Computed values

Within r2SCAN + spin-orbit coupling, holes in Cu2HgSiSe2S2 [C2] (remark: The undoped crystal's own electrons and holes change the coefficient by 10 μV/K or more up to 10¹⁸ per cm³ at 600 K and up to 10¹⁹ at 900 K, and the second set's often at heavier doping and lower temperature too. Those values, of which some even have their sign reversed, hang on the gap, and on giving electrons and holes the same relaxation time. r2SCAN usually makes a gap too narrow. HSE06 gives these bands a gap of 1.19 eV) is found to have a S (300 K, doping 1e+18 cm⁻³) of 530 uV/K, a S (300 K, doping 1e+19 cm⁻³) of 338 uV/K, a S (300 K, doping 1e+20 cm⁻³) of 181 uV/K and a S (300 K, doping 1e+21 cm⁻³) of 93 uV/K.

Holes in SrYScTe₄ [P2/m, monoclinic] was studied in r2SCAN + spin-orbit coupling (remark: The undoped crystal's own electrons and holes change the coefficient by 10 μV/K or more up to 10¹⁸ per cm³ at 600 K and up to 10¹⁹ at 900 K, and the second set's often at heavier doping and lower temperature too. Those values hang on the gap, and on giving electrons and holes the same relaxation time. r2SCAN usually makes a gap too narrow. HSE06 gives these bands a gap of 0.73 eV), where its S (300 K, doping 1e+18 cm⁻³) equals 355 uV/K, its S (300 K, doping 1e+19 cm⁻³) equals 173 uV/K, its S (300 K, doping 1e+20 cm⁻³) equals 61 uV/K and its S (300 K, doping 1e+21 cm⁻³) equals 21 uV/K.

Mobile electrons in Hg₃Te₂Br₂ [I2₁3, cubic] was studied in r2SCAN + spin-orbit coupling, where its S (300 K, doping 1e+18 cm⁻³) equals -504 uV/K, its S (300 K, doping 1e+19 cm⁻³) equals -307 uV/K, its S (300 K, doping 1e+20 cm⁻³) equals -130 uV/K and its S (300 K, doping 1e+21 cm⁻³) equals -36 uV/K.

Within r2SCAN + spin-orbit coupling, mobile electrons in Na₂PdC₂ [P3̄m1, trigonal] (remark: The undoped crystal's own electrons and holes change the coefficient by 10 μV/K or more up to 10¹⁸ per cm³ at 900 K, and the second set's often at heavier doping and lower temperature too. Those values hang on the gap, and on giving electrons and holes the same relaxation time. r2SCAN usually makes a gap too narrow. HSE06 gives these bands a gap of 1.49 eV) is found to have a S (300 K, doping 1e+18 cm⁻³) of -429 uV/K, a S (300 K, doping 1e+19 cm⁻³) of -237 uV/K, a S (300 K, doping 1e+20 cm⁻³) of -83 uV/K and a S (300 K, doping 1e+21 cm⁻³) of -22 uV/K.